With PBEsol+DMFT, we obtain for Ni9InSn2 (P4/mmm) a maximum PM-phase persistent d-shell moment of 0.173 μB, a largest instantaneous d-electron local moment of 1.001 μB and a quasiparticle mass renormalization of 1.670.

With PBEsol, with the gap widened to HSE06's, we obtain for chalcopyrite LiInSe2 (I-42d) an ε_∞ (scissor-corrected to the HSE06 gap) of 5.2 and a static relative permittivity ε_r with the bandgap opened to match HSE06 of 8.2.